Simulation summary

According to r2SCAN+rVV10, the (100) surface of orthorhombic HfO6Pb2 [Pbcn, no. 60] (remark: from the mean of two faces 2.9 eV apart) has a surface semilocal IP of 6.93 eV and a surface electron affinity at the semilocal level of 5.75 eV.

At the r2SCAN+rVV10 level, the (102) surface of tetragonal CdMgSe4Zn2 [I-4, no. 82] shows a surface semilocal IP of 6.11 eV and a surface electron affinity at the semilocal level of 4.17 eV.